First-principles data

Compound, Space group, System, Functional, Remark, Result
NaHBrCl, Cm, -, r2SCAN+rVV10, -, E(VB) − E(VB−1) 0.04 eV
Li₂Pd₅In₂, P4/mmm, -, r2SCAN, -, modulus of rigidity 38 GPa; Young's modulus E 101 GPa
CuAsSe2, Pnma, -, HSE06, -, calculated band-gap energy 0.93 eV
KMnZrSe3, Cmcm, -, HSE06, -, calculated band gap in one spin channel 1.60 eV
PuPt₂Si₂, P4/nmm, -, r2SCAN, -, D_calc 13.1 g/cc
Sr2AuO2Cl, R-3m, on the lattice of Sr2AuO2Br, r2SCAN+D3(BJ), -, static dielectric constant ε_0 8.4
cubic MgRh₂O₄(110) grown on tetragonal HfO₂(100), -, -, r2SCAN+rVV10, -, work of separation W_sep 2.33 J/m^2; d_min (film–substrate) 1.96 Å; potential step due to the interface dipole 0.78 eV
LaGaOS₂, Pbcm, N substitutional on O (NO), r2SCAN with HSE06 band edges, further charges may be stable, emission FWHM at 300 K for electron capture in charge state 0 0.53 eV
ScNiPtGa, P3̄m1, -, r2SCAN, -, EFG V_zz (Sc) -1.48 ×10²¹ V/m²; asymmetry parameter η of the Sc EFG tensor 0.00; absolute value of eQV_zz/h at the scandium nucleus 7.87 MHz; highest zero-field quadrupole resonance frequency of the Sc nuclei 1.69 MHz; EFG V_zz (Ni) -3.80 ×10²¹ V/m²; asymmetry parameter η of the Ni EFG tensor 0.00
HfTaNb₂Ge₂, I4mm, -, HSE06, -, V/N 17.6 Å³/atom
Cu₉Ta₁₆O₄₈, Fmmm, -, r2SCAN+U, -, Cu 3d contribution to N(E_F) in states per eV per Cu atom 0.92; Ta 5d contribution to N(E_F) in states per eV per Ta atom 0.13; O 2p contribution to N(E_F) in states per eV per O atom 0.048
AgHg₅O₆, P1̄, -, r2SCAN+rVV10, -, formation energy -0.36 eV per atom
K3Cu8S6, C2/m, -, r2SCAN, "metallic, and in good metals electrons carry most of the heat", K/G 2.45; longitudinal elastic wave velocity (v_l) 3.95 km/s; transverse wave speed c_T 2.03 km/s; average sound velocity 2.28 km/s; T_D 257 K; minimum lattice thermal conductivity 0.64 W/(m K)
LaNi₂Si(101̄1) surface, R3̄m, "top layer half a layer of Si, then Ni", r2SCAN, -, outward shift δz of outer Si atoms with respect to mid-slab -0.39 Å
CsAs₄F₁₃, I4̄, CB electrons, HSE06 + spin-orbit coupling, -, Seebeck coefficient S at T = 300 K and doping concentration 1e+18 cm⁻³ -649 μV/K; Seebeck coefficient S at T = 300 K and doping concentration 1e+19 cm⁻³ -450 μV/K; Seebeck coefficient S at T = 300 K and doping concentration 1e+20 cm⁻³ -254 μV/K; Seebeck coefficient S at T = 300 K and doping concentration 1e+21 cm⁻³ -76 μV/K
Mn₃Ir, P6₃/mmc, -, r2SCAN, -, color coordinate L* 79; CIELAB red-green coordinate a* 0.00; CIELAB b* 0.00; C* (CIELAB color) 0.00